First-principles data

crystal; space group; case; theory; remark; result
monosodium phosphoramidate; #173; sulfur at the nitrogen position (S(N)), chemical potentials set by the host's decomposition products; r2SCAN with HSE06 band edges; -; formation energy for EF in the middle of the band gap 2.03 eV
Ag5O2(PO4)2; #2; -; HSE06; -; maximum absolute local magnetic moment on Ag (atomic-sphere integration) 0.45 Bohr magnetons
niobium arsenide; #194; -; r2SCAN; -; "average Bader volume of Nb 14.7 Å^3; average Bader volume of As 20.5 Å^3"
Fr8Sb2Te; #71; -; r2SCAN+rVV10; -; "average Bader volume of Fr 46.4 Å^3; average Bader volume of Sb 67.1 Å^3; average Bader volume of Te 63.9 Å^3"
NH4In(HPO3)2; P63mc; electrons; r2SCAN with spin–orbit coupling; -; max. power factor/τ (Seebeck magnitude ≥ 100 μV/K, T = 300 K) 4.4 ×10¹⁰ W/(m K² s)
AgCr(SeO3)2; #33; -; r2SCAN+U; -; valence-band separation Ev1 − Ev2 within the VBM spin channel 0.06 eV
SnGeTe3; Ima2; (010) surface, 12.6 Å film; LDA; doubtful; DOS within ~0.2 eV of EF 0.340 states/eV per atom
CaMgSc4O8; #160; -; r2SCAN shifted to the HSE06 gap; -; "RI (long-wavelength limit) 1.89; high-frequency relative permittivity 3.56; index of refraction at 589 nm 1.92; birefringence Δn at long wavelengths 0.034; refractive-index anisotropy at 589 nm 0.037; Vd 41"
Ce2HfO6; #164; -; r2SCAN; doubtful; electron effective mass 4.46 m_0
Ag2BeSiS4; #82; (101) face; r2SCAN+rVV10; -; specific surface energy 0.63 J m⁻²
SrYScTe4; P2/m; -; r2SCAN with spin–orbit coupling; The undoped crystal's own electrons and holes change the coefficient by 10 μV/K or more up to 10¹⁸ per cm³ at 600 K and up to 10¹⁹ at 900 K, and the second set's often at heavier doping and lower temperature too. Those values hang on the gap, and on giving electrons and holes the same relaxation time. r2SCAN usually makes a gap too narrow. HSE06 gives these bands a gap of 0.73 eV; "Seebeck coefficient S of the undoped material in its most conductive direction at 300 K 30 μV K⁻¹; Seebeck coefficient S of the undoped material in its most conductive direction at 600 K -19 μV K⁻¹; Seebeck coefficient S of the undoped material in its most conductive direction at 900 K -33 μV K⁻¹; thermoelectric power of the undoped crystal along its second-best conducting axis at 300 K 325 μV K⁻¹; thermoelectric power of the undoped crystal along its second-best conducting axis at 600 K 170 μV K⁻¹; thermoelectric power of the undoped crystal along its second-best conducting axis at 900 K 110 μV K⁻¹"
K(110)–anti-rutile-structured Ti2N(110) interface; -; -; r2SCAN+rVV10; -; "reversible work per unit area to separate the interface into two free surfaces 0.98 J m⁻²; work of adhesion (limited to the metal's work of cohesion) 0.26 J m⁻²; contact angle 0 °; equilibrium interfacial distance d0 2.30 Å"
NaCa2PuTe4; P2/m; -; r2SCAN+rVV10; -; formation energy from the elements -1.62 eV/atom
SnTe2Se6; #12; -; r2SCAN+rVV10; -; V/N 27.4 Å3/atom
CS14; #166; under 6 GPa pressure; HSE06+D3(BJ); -; frequency of the lowest Γ-point optical mode (negative values denote imaginary frequencies) 36.48 cm-1
MgCoNi; #74; (101) face; r2SCAN; -; E_vac − EF 3.38 eV